First-principles data

## MgScS₂ (space group R3̄m)
r²SCAN results
unit-cell volume (hexagonal axes, Z = 3): 212.2 Å³
volume per atom: 17.68 Å³

## PdSe₂ (space group Pnnm)
r²SCAN results
conventional cell volume (Z = 2): 124.8 Å³